{"formula": "junction between In₀.₃₁₂₅Al₀.₆₈₇₅As₀.₁₈₇₅P₀.₈₁₂₅ and AlGaAs (87.5% Al), coherently strained to (001)-oriented Al₀.₈₇₅Ga₀.₁₂₅As", "xc": "HSE06 + SOC", "conduction band step from In₀.₃₁₂₅Al₀.₆₈₇₅As₀.₁₈₇₅P₀.₈₁₂₅ to Al₀.₈₇₅Ga₀.₁₂₅As [eV]": 0.151, "valence band step from Al₀.₈₇₅Ga₀.₁₂₅As to In₀.₃₁₂₅Al₀.₆₈₇₅As₀.₁₈₇₅P₀.₈₁₂₅ [eV]": -0.206, "calculated band gap Eg of In₀.₃₁₂₅Al₀.₆₈₇₅As₀.₁₈₇₅P₀.₈₁₂₅ [eV]": 2.040, "calculated band gap Eg of Al₀.₈₇₅Ga₀.₁₂₅As [eV]": 1.985}